DFT results

Within AM05, As₃BiIn₄ (space group No. 215) is found to have a volume of the conventional unit cell (Z = 1) of 245.9 Å³.

CuPd₂Sc (space group No. 139) was studied in PBEsol, where its volume of the conventional unit cell (8 atoms) equals 118.6 Å³.

Within r²SCAN+rVV10, HfSbTh (space group No. 139) is found to have a volume of the conventional unit cell of 317.3 Å³ and a number of atoms in the cell of 12.

Within GFN1-xTB (tight binding), CSi₃ (space group No. 187) is found to have a volume of the conventional unit cell of 130.8 Å³ and a number of formula units Z of 2.

PdPt₅ (space group No. 65) was studied in r2SCAN, where its volume of the conventional unit cell equals 184.9 Å³ and its number of formula units Z equals 2.

HfW2TiO8 (space group Pmmm) was studied in PET-OMat-S (machine-learned potential) (remark: doubtful: it relaxed to a cell whose proportions differ from the given one's by over 8%), where its volume of the conventional unit cell equals 145.0 Å³ and its number of atoms in the cell equals 12.

Al₄FeHf₃ (space group No. 123) was studied in r2SCAN, where its volume of the conventional unit cell (Z = 1) equals 133.5 Å³ and its volume per atom equals 16.69 Å³.

Co8(BO4)(PO4)3F4 (space group P1) was studied in r²SCAN+U, where its volume of the conventional unit cell (32 atoms) equals 341.8 Å³.

Within SevenNet-0 (machine-learned potential), CoGeSi (space group No. 216) is found to have a volume of the conventional unit cell (12 atoms) of 166.1 Å³ and a volume per atom of 13.84 Å³.

S₂Se₂SnTi (space group No. 12) was studied in vdW-DF3-opt2, where its volume of the conventional unit cell equals 269.6 Å³, its number of formula units Z equals 2 and its volume per atom equals 22.47 Å³.

Si₂Sn (space group No. 139) was studied in PW91, where its volume of the conventional unit cell equals 119.5 Å³, its number of atoms in the cell equals 6 and its volume per atom equals 19.92 Å³.

Within r2SCAN, AlCu₉ (space group No. 59) is found to have a volume of the conventional unit cell of 236.0 Å³ and a number of atoms in the cell of 20.

MgReN3 (space group Aem2) was studied in r2SCAN, where its volume of the conventional unit cell (20 atoms) equals 351.0 Å³ and its volume per atom equals 17.55 Å³.

BiCa₂O₆Ta (space group No. 87) was studied in MACE-MPA-0 (machine-learned potential), where its volume of the conventional unit cell equals 291.2 Å³, its number of atoms in the cell equals 20 and its volume per atom equals 14.56 Å³.

Within r2SCAN, Sr6As3P (space group Cm) (remark: doubtful: it relaxed to a cell whose proportions differ from the given one's by over 8%) is found to have a volume of the conventional unit cell (20 atoms) of 660.8 Å³.

Ba₂LaO₆Ru (space group No. 148) was studied in PBEsol, where its volume of the conventional unit cell (hexagonal axes) equals 462.2 Å³ and its number of atoms in the cell equals 30.

H₄Li₄OS₃ (space group No. 6) was studied in AM05, where its volume of the conventional unit cell equals 164.3 Å³ and its number of formula units Z equals 1.

Within PBEsol, CNY (space group No. 12) is found to have a volume of the conventional unit cell of 164.8 Å³, a number of atoms in the cell of 12 and a volume per atom of 13.74 Å³.

Within r²SCAN+rVV10, FLi₅Te₄ (space group No. 82) is found to have a volume of the conventional unit cell (20 atoms) of 427.6 Å³ and a volume per atom of 21.38 Å³.

Within r2SCAN, CaCo₃MgNaSi₃Zr (space group No. 129) is found to have a volume of the conventional unit cell of 361.6 Å³, a number of formula units Z of 2 and a volume per atom of 18.08 Å³.

Within PBEsol, Nb₃P₅Ta₂ (space group No. 187) is found to have a volume of the conventional unit cell (10 atoms) of 155.5 Å³.

Within r²SCAN+rVV10, Nb2Ni2GeSi (space group Pmc21) is found to have a volume of the conventional unit cell of 164.0 Å³, a number of formula units Z of 2 and a volume per atom of 13.67 Å³.

Within r2SCAN, Cs₂H₆InNa (space group No. 225) is found to have a volume of the conventional unit cell (Z = 4) of 694.2 Å³.

Within PBEsol, AlCdIrTi (space group No. 216) is found to have a volume of the conventional unit cell of 248.0 Å³ and a number of formula units Z of 4.